{"formula": "Na2Y2ZrSe6", "sg": "C2/m", "xc": "r²SCAN+rVV10", "electron density of states mass [m_e]": 1.5, "effective density of conduction states at 300 K [per cm³]": 4.8e+19, "distance to the next conduction band [eV]": 0.23, "hole mass [m_e]": 0.65, "hole density of states mass [m_e]": 1.2, "effective density of valence states at 300 K [per cm³]": 3.5e+19}
{"formula": "sodalite-type Mg4P6N12S", "case": "S interstitial (S_i), in the growth that favours it most", "xc": "r²SCAN with HSE06 band edges", "formation energy with Fermi level at valence band top (charge +4) [eV]": 2.11, "formation energy with Fermi level at valence band top (charge +3) [eV]": 1.45, "formation energy with Fermi level at valence band top (charge +2) [eV]": 1.51, "formation energy with Fermi level at valence band top (charge +1) [eV]": 1.33, "formation energy with Fermi level at valence band top (charge 0) [eV]": 2.38, "formation energy with Fermi level at valence band top (charge -1) [eV]": 6.80}
{"formula": "I-4 InPS4(100)/C2/m alumina(100) interface", "xc": "r²SCAN+rVV10", "work of separation [J/m²]": 0.208, "shortest distance across [Å]": 2.93, "interface dipole [eV]": -0.340}
{"formula": "SrHfF6", "sg": "Fm-3m", "case": "on the lattice of CaHfF6", "xc": "HSE06", "theoretical smallest direct gap [eV]": 9.601}
{"formula": "NaNbN2", "sg": "R-3m", "case": "CB electrons", "xc": "r²SCAN + SOC", "remark": "The undoped crystal's own electrons and holes change the coefficient by 10 μV/K or more up to 10¹⁸ per cm³ at 900 K, and the second set's often at heavier doping and lower temperature too. Those values hang on the gap, and on giving electrons and holes the same relaxation time. r2SCAN usually makes a gap too narrow. HSE06 gives these bands a gap of 1.88 eV", "Seebeck coefficient at 600 K (doping 1e+18 per cm³) [μV/K]": -656, "Seebeck coefficient at 600 K (doping 1e+19 per cm³) [μV/K]": -458, "Seebeck coefficient at 600 K (doping 1e+20 per cm³) [μV/K]": -266, "Seebeck coefficient at 600 K (doping 1e+21 per cm³) [μV/K]": -119}
{"formula": "W2O3(PO4)2", "sg": "P21/m", "xc": "HSE06", "theoretical least direct gap [eV]": 3.86, "theoretical band gap with spin-orbit coupling [eV]": 3.82}
{"formula": "KNd(SO4)2·H2O", "sg": "P21/c", "case": "N at the O position (N_O), site 4e at 0.3 0.54 0.53", "xc": "r²SCAN with HSE06 band edges", "unpaired electrons (charge +1)": 0.00, "unpaired electrons (charge 0)": 1, "unpaired electrons (charge -1)": 0.00}
{"formula": "Ta6C5", "sg": "C2/m", "case": "-1% biaxial strain in the (001) plane", "xc": "r²SCAN", "remark": "without LO-TO splitting", "highest zone-center phonon [cm⁻¹]": 722}